First-principles data

boron subphosphide (B<sub>6</sub>P) (R-3m, #166), temperature: 300, grain: 20, mass of: P, mass: 10.8; Boltzmann equation in the hybrid HSE06, with P's mass set to 10.8; mean lattice thermal conductivity in grains of 20 nm at 300 K by the Boltzmann equation in HSE06, with one element's mass changed: 16.22 W/(m K)